LiNi$_{2}$Si (No. 194) | SevenNet-l3i5 (machine-learned potential) | conventional cell volume 97.45 Å³ | number of formula units Z 2
Mg3Pd2PtIn3 (P-62m) | r2SCAN | volume of the conventional unit cell (9 atoms) 165.2 Å³
CaPbHgCl$_{6}$ (No. 163) | r2SCAN+rVV10 | conventional cell volume 508.0 Å³ | number of formula units Z 2
PtAuSi$_{2}$ (No. 11) | SevenNet-l3i5 (machine-learned potential) | unit-cell volume (Z = 2) 136.5 Å³ | volume per atom 17.07 Å³
Cu$_{24}$AsSe$_{6}$S$_{5}$ (No. 1) | PBEsol | unit cell volume 553.3 Å³ | number of atoms in the cell 36
GdOF (P4/nmm) | r2SCAN | cell volume 73.48 Å³ | number of formula units Z 2
Sr$_{2}$FeCoO$_{6}$ (No. 123) | PBEsol | cell volume (Z = 1) 108.4 Å³
Sc2Ta3Ge4 (Pnma) | r2SCAN | volume of the unit cell (36 atoms) 627.5 Å³
K3Ag3P2 (R-3m) | SevenNet-0 (machine-learned potential) | unit-cell volume (hexagonal axes) 680.4 Å³ | number of formula units Z 3 | volume per atom 28.35 Å³
C$_{9}$H$_{8}$N$_{2}$O$_{7}$ (No. 43) | r2SCAN+rVV10 | conventional cell volume 1912 Å³ | number of atoms in the cell 208
Ga$_{4}$PN$_{3}$ (No. 221) | HSE06 | cell volume V 90.76 Å³ | number of formula units Z 1 | volume per atom 11.34 Å³
NaAlCrF$_{6}$ (No. 113) | r2SCAN+U | volume of the conventional unit cell 219.1 Å³ | number of formula units Z 2